Calculated properties

Formula & Symmetry & Case & Theory & Remark & Result \\
\hline
ordered MgGa0.5Al4.5 & P4/mmm, no. 123 & - & r2SCAN & - & unscreened plasma energy of free electrons 9.31 eV; least unscreened plasma energy over polarisations 8.61 eV; lowest plasmon 14.93 eV; plasmonic quality −ε1/ε2 at 633 nm 1.5; sunlight absorbed by an opaque piece 11 %; daylight through a 10 nm film 8 % \\
Nb2RuIr & P4/mmm, no. 123 & - & r2SCAN & - & interband ε2 (0.5 eV) 44; interband ε2 (0.75 eV) 16; interband ε2 (1 eV) 11; interband ε2 (1.25 eV) 9.2; interband ε2 (1.5 eV) 12; interband ε2 (2 eV) 36 \\
YGe2TaO8 & I-4m2 & S substituting for O (site 1 of 2), 12.5% S & HSE06 & - & theoretical widest gap near the Fermi level 3.632 eV; theoretical gap between filled and empty levels 3.632 eV \\
VCr2Si6 & C222, no. 21 & - & r2SCAN + spin-orbit coupling & - & magnetic anisotropy constant 0.013 MJ/m³; magnetic anisotropy energy 0.0044 meV per magnetic atom; spin magnetisation 0.11 T \\
lithium lanthanum tetraphosphate & C2/c, no. 15 & - & r2SCAN & - & bulk over shear modulus 1.72; longitudinal sound speed 5.50 km/s; transverse sound speed 3.15 km/s; mean sound speed 3.50 km/s; Debye temperature 442 K; minimum lattice thermal conductivity 1.2 W/(m K) \\
melt-quenched amorphous silicon strontium aluminum oxynitride (Sr/(Si+Sr+Al) = 0.35, Al/(Si+Sr+Al) = 0.08, N/(N+O) = 0.36) & - & - & r2SCAN+rVV10 & a learned potential made the glass & electronic dielectric constant 3.11; static dielectric constant 9.85 \\
6H-A phase of Ba3NiSb2O9 & - & - & r2SCAN+U & - & percent change of axes for 1 percent of volume (a) 0.35; percent change of axes for 1 percent of volume (c) 0.31 \\
Li4WO5 & P-1, no. 2 & substitutional Mg on the Li site (Mg_Li), site at 0 0 0, multiplicity 1, Wyckoff letter a & r2SCAN with HSE06 band edges & further charges may be stable & transition level above valence band (+1/0) 3.96 eV; transition level below conduction band (+1/0) 1.10 eV \\
MoGeSi & P4/nmm, no. 129 & - & r2SCAN & - & volume 15.0 Å³ per atom \\
LuCuB5O10 & Ibam, no. 72 & - & r2SCAN & - & elastic constant (C11) 122 GPa; elastic constant (C12) 65.9 GPa; elastic constant (C13) 49.3 GPa; elastic constant (C22) 325 GPa; elastic constant (C23) 188 GPa; elastic constant (C33) 475 GPa \\
MnAl6Pb2 & P-62m, no. 189 & - & HISS & - & net moment 0.24 μB per atom \\
C4H14O6P2Sn & P2_1/c, no. 14 & - & r2SCAN+rVV10 shifted to the HSE06 gap & - & refractive index at 589 nm (at 3° from c) 1.60; refractive index at 589 nm (along b) 1.62; refractive index at 589 nm (nearly perpendicular to the bc plane) 1.65 \\
C12H6KN4O2S & P2_1/m, no. 11 & - & r2SCAN+rVV10 & - & exfoliation energy without relaxing the layer 16.3 meV/Å²; layer spacing in the crystal 7.84 Å; shortest contact between layers 2.17 Å \\
Ba2AuGe & Cmcm, no. 63 & - & r2SCAN & - & unscreened plasma energy of free electrons 3.05 eV; least unscreened plasma energy over polarisations 0.80 eV; lowest plasmon 8.31 eV; sunlight absorbed by an opaque piece 55 %; daylight through a 10 nm film 48 %; width of hyperbolic range 0.28 eV \\
Co3NiAg2Sb8 & Cm & - & MACE-MPA-0 (machine-learned potential) & - & elastic Debye temperature 227.0 K \\
Ba2V0.5Fe0.5O4 & P2_1/c, no. 14 & random solid solution & r2SCAN+U & - & mean sizes of spin moments in atomic spheres (Fe) 3.66 μB; mean sizes of spin moments in atomic spheres (O) 0.09 μB \\